Simulation summary

With PBEsol, we obtain for BAl3N4 (P-43m, No. 215) a unit-cell volume (8 atoms) of 73.81 Å³ and a volume per atom of 9.226 Å³.
With MACE-MPA-0 (machine-learned potential), we obtain for Ba4B2O6BrCl (P3m1) a unit-cell volume (14 atoms) of 297.8 Å³ and a volume per atom of 21.27 Å³.
Calculations on PtTe (R-3m, No. 166) with r2SCAN+D4 yield a unit-cell volume (hexagonal axes) of 276.4 Å³ and a number of atoms in the cell of 12.
Calculations on vacancy-ordered double perovskite rubidium hexabromopalladate with SevenNet-l3i5+D3(BJ) (machine-learned potential) yield a unit-cell volume (Z = 4) of 1121 Å³ and a volume per atom of 31.14 Å³.
With r2SCAN, we obtain for Rb7BaHfNb7O24 (R3m) a unit-cell volume (hexagonal axes, Z = 3) of 1651 Å³.
Calculations on CaAl2Br8 (C2/m, No. 12) with r2SCAN+rVV10 yield a unit-cell volume of 723.1 Å³ and a number of atoms in the cell of 22.
With GFN1-xTB (tight binding), we obtain for Ag4Br3Cl (P-43m) a unit-cell volume (8 atoms) of 245.1 Å³.
Calculations on TiSbO3Cl (C2/m, No. 12) with r2SCAN+rVV10 yield a unit-cell volume of 371.0 Å³, a number of atoms in the cell of 24 and a volume per atom of 15.46 Å³.